| Crystal | Symmetry | Case | Theory | Remark | Result |
|---|---|---|---|---|---|
| Sr2NCl | R-3m | at 600 K | r2SCAN | - | 3rd-order/2nd-order force ratio in percent for thermal displacements with classical statistics 24; four-phonon share of heat-carrying phonon scattering in per cent 17; off-diagonal contribution to lattice thermal conductivity in percent 11 |
| Ge2 Nb9 Pd25 | No. 8 | near configuration | optB88-vdW | doubtful: it includes the strain energy of another functional's geometry | energy of the pair relative to the two isolated defects 0.993 eV |